Computed values

## rhombohedral HgMg4S5 (space group R3m), S on the Hg site
r²SCAN with HSE06 band edges results
remark: further charges may be stable
number of unpaired electrons (q = +2): 0.00
number of unpaired electrons (q = +1): 1
number of unpaired electrons (q = 0): 0.00
number of unpaired electrons (q = -2): 0.00

## rhombohedral AlCdSbTe (space group R3m), vacancy on the Al sublattice
r²SCAN+rVV10 with HSE06 band edges results
remark: further charges may be stable
number of unpaired electrons (q = +1): 0.00
number of unpaired electrons (q = -2): 1
number of unpaired electrons (q = -3): 0.00

## monoclinic CdAg2SiSe2S2 (space group C2), vacancy on the Si sublattice
r²SCAN with HSE06 band edges results
number of unpaired electrons (q = +2): 0.00
number of unpaired electrons (q = +1): 1
number of unpaired electrons (q = 0): 0.00
number of unpaired electrons (q = -1): 1
number of unpaired electrons (q = -2): 0.00

## antiperovskite BiMg3N, Bi on the N site
r²SCAN with HSE06 band edges results
number of unpaired electrons (q = +1): 1
number of unpaired electrons (q = 0): 0.00